Simulation summary

MgCd3SeTe2S [Pm] was studied in PBEsol, where its volume of the unit cell (8 atoms) equals 237.9 Å³.
Within r2SCAN, AuGeSe [Pca21] is found to have a volume of the unit cell (Z = 4) of 253.3 Å³.
Within MACE-MPA-0 (machine-learned potential), Sr₂IrCd₂ [C2/m] is found to have a cell volume V (20 atoms) of 582.2 Å³.
RbLiCdTe₂ [I4̄m2] was studied in r2SCAN, where its unit cell volume equals 327.2 Å³ and its number of formula units Z equals 2.
Ti₆CoIn₂ [P6̄2m] was studied in r2SCAN, where its conventional cell volume (Z = 1) equals 158.7 Å³.
Within MACE-MPA-0 (machine-learned potential), HfZr₃VN₅ [I4mm] (remark: not the ground state) is found to have a unit cell volume of 232.5 Å³ and a number of atoms in the cell of 20.
Within r2SCAN, PtGa [P63/mmc] is found to have a volume of the unit cell of 67.44 Å³, a number of formula units Z of 2 and a volume per atom of 16.86 Å³.
Mo₄SSeTe₆ [Pm] was studied in rev-vdW-DF2, where its unit cell volume equals 284.0 Å³ and its number of formula units Z equals 1.
La2Si2O7 [C2/m] was studied in HSE06, where its unit cell volume (Z = 2) equals 322.5 Å³.
NiTi4Te8 [C2/m] was studied in r2SCAN+rVV10, where its unit cell volume (26 atoms) equals 636.0 Å³ and its volume per atom equals 24.46 Å³.
Within PBEsol, ZrCo₆Ge₃Si₃ [P6̄m2] is found to have a volume of the unit cell (13 atoms) of 158.8 Å³.
Within SevenNet-0 (machine-learned potential), Ba₂CaB₂O₆ [C2/m] is found to have a unit cell volume (Z = 2) of 316.0 Å³ and a volume per atom of 14.36 Å³.